DFT results

r²SCAN+rVV10 gives orthorhombic Br5 Li1 Pb1 Tl2 in Cmc2₁ a principal EFG component Vzz at the Li site of 0.088 ×10²¹ V/m², an electric field gradient asymmetry η at the lithium nucleus of 0.06, a magnitude of the Li quadrupole coupling constant of 0.085 MHz, a highest NQR transition frequency for Li of 0.042 MHz, a principal EFG component Vzz at the Pb site of 6.28 ×10²¹ V/m² and an electric field gradient asymmetry η at the lead nucleus of 0.84.
r²SCAN+U gives a (101̄) slab of monoclinic Fe2 O5 Te1 in P2₁/c (outermost layer O, subsurface O and Fe) a local moment on the iron atoms nearest the surface of 3.63 μB.
r²SCAN gives monoclinic Cs1 Gd1 O12 P4 in P2₁/c (600 K) an intragrain lattice thermal conductivity along a for a grain size of 100 nm of 0.76 W m-1 K-1, a single-grain lattice thermal conductivity κl (b axis, 100 nm grain) of 0.82 W m-1 K-1 and a lattice thermal conductivity κL of an individual 100 nm crystallite along the c axis of 1.1 W m-1 K-1.
r²SCAN+rVV10 predicts that rhombohedral La3 Rb4 Te8 U1 in R3̄m has a formation energy of -1.62 eV/atom.
r²SCAN gives amorphous Si75Al16Y9 oxide (remark: a learned potential made the glass) a formation energy of -3.001 eV/atom.
r²SCAN gives cubic Li1 Pd1 Sc1 Sn1 in F4̄3m a B/G of 1.79, a longitudinal elastic wave velocity (vl) of 5.08 km s⁻¹, a shear sound velocity of 2.88 km s⁻¹, a Debye sound velocity vD of 3.20 km s⁻¹, a Debye temperature (ΘD) of 370 K and a glass limit of κ_lat of 0.91 W m-1 K-1.
r²SCAN+rVV10 predicts that a C2/c niobium pentoxide (100)/P6₃/mmc tungsten diselenide (0001) junction has a work of separation (WoS) of 0.403 J/m2, a minimum atom–atom distance between film and substrate of 3.06 Å and an interfacial dipole shift of 0.365 eV.
r²SCAN+D3(BJ) gives monoclinic C2 I4 O2 Pt2 in C2/c (at 2 gigapascals) (remark: doubtful) a me* of 1.40 mₑ.
r²SCAN gives a (101) slab of orthorhombic B2 Co1 Nb1 in Pnma (outermost layer 2 Co, subsurface 2 B) a work function Φ of 4.31 eV.
r²SCAN gives La2O2(O2) in C2/m (remark: without LO-TO splitting) an ω_max(Γ) of 869 cm⁻¹.
HSE06 gives monoclinic Br4 Na1 U1 in C2/m a calculated Eg^dir of 2.03 eV.
MACE-MPA-0 (machine-learned potential) gives the neutral Gd self-interstitial in monoclinic Gd₂Cl₃ (gadolinium sesquichloride) in C2/m (30-atom host supercell, Cl-rich regime) a formation enthalpy of 6.10 eV.
r²SCAN+D4 predicts that triclinic C₁₂H₁₃BNF in P1 has an atomic volume of 9.5 A^3/atom.
r²SCAN+U predicts that orthorhombic Mg14 O16 Sr1 V1 in Pmmm has an energy offset ΔE to the next same-spin valence band of 0.00 eV.
r²SCAN predicts that tetragonal Dy2 Ni2 Sn1 in P4/mbm has a Bader partial charge averaged over Dy sites of 1.44 e, a Bader partial charge averaged over Ni sites of -1.02 e and a Bader partial charge averaged over Sn sites of -0.83 e.
r²SCAN gives rhombohedral O9 Sc4 Sr3 in R3 a calculated bandgap of 4.09 eV.
r²SCAN+rVV10 gives orthorhombic TcCl₄ (technetium tetrachloride) in Pbca a calculated Eg^dir of 1.59 eV.
r²SCAN gives orthorhombic Ba1 Ga5 Pd1 Pt1 in Imm2 a L* value of 84, a redness (a*) of 0.00, a b* coordinate in CIELAB colour space of 7 and a chroma C* of 7.
r²SCAN predicts that tetragonal Ag6 Al1 Sn1 in P4/mmm has an ε′(633 nm) of -19 and an optical dielectric constant (imaginary part, 633 nm) of 7.1.
r²SCAN+rVV10 predicts that Ba2MgIn2P4 in C2/m has a second-order elastic constant C46 of 8.1 GPa.
HSE06 predicts that Li2MgSnSe4 in I-4 has a formation energy of -1.07 eV/atom.
GGA-PBEsol predicts that a (001) slab of tetragonal Ag1 Zn4 in I4/mmm (thickness t = 9.6 Å) (remark: doubtful) has a work function Φ of 4.37 eV.
HSE06 gives B at the Si position neighboring F at the O position in low quartz (silica) an Eb (positive if bound) for Fermi level at the valence band maximum of 1.06 eV and an Eb (positive if bound) for Fermi level in the middle of the gap of 3.21 eV.
r²SCAN+rVV10 gives tetragonal Ge1 La4 Se3 in I4/mmm (remark: metallic, and in good metals electrons carry most of the heat) a B/G of 1.77, a longitudinal elastic wave velocity (vl) of 4.47 km s⁻¹, a shear sound velocity of 2.54 km s⁻¹, a Debye sound velocity vD of 2.82 km s⁻¹, a Debye temperature (ΘD) of 274 K and a glass limit of κ_lat of 0.57 W m-1 K-1.
GGA-PBEsol gives trigonal Al6 As5 Sb1 in P3m1 a hole effective mass (harmonic mean over directions) of 0.278 mₑ, a Voigt–Reuss–Hill shear modulus of 37.23 GPa, a VRH Young's modulus of 94.48 GPa, an elastic constant C11 of 124.5 GPa and an elastic constant C12 of 42.98 GPa.
r²SCAN predicts that hexagonal Ag1 Al1 Cu1 Mg3 Y3 in P6̄ has an ε′(633 nm) of -9.4 and an optical dielectric constant (imaginary part, 633 nm) of 19.
r²SCAN gives orthorhombic Co1 Na2 S2 in Ibam a hole effective mass along the c axis of 1.1 mₑ and a hole effective mass along the a axis of 2.3 mₑ.
HISS gives hexagonal Al1 Hf1 Pt1 in P6₃/mmc a lowest zone-centre optic mode frequency (negative when imaginary) of -69.52 cm⁻¹.
r²SCAN with HSE06 band edges gives O at the P position in rhombohedral B₆P (boron subphosphide) in R3̄m a (+/0) thermodynamic transition level above the valence band edge of 0.46 eV, a donor ionization energy (+/0) of 2.76 eV, an acceptor ionization energy (0/-) of 2.24 eV and a (0/-) thermodynamic transition level below the conduction band edge of 0.98 eV.
r²SCAN predicts that the aluminum phosphide (001)/Pd₃Sn interface has a specific interfacial energy of 0.62 J/m2.
r²SCAN+rVV10 gives rhombohedral Cs4 Er1 Se8 Y3 in R3̄m an energy above the ground-state hull of 0.0 meV per atom and a theoretical density of 5.22 g/cm^3.
GGA-PBEsol gives monoclinic C4 Hf2 Ta1 V3 in C2 (remark: doubtful: it relaxed to a cell whose proportions differ from the given one's by over 8%) a bulk modulus K of 217 GPa.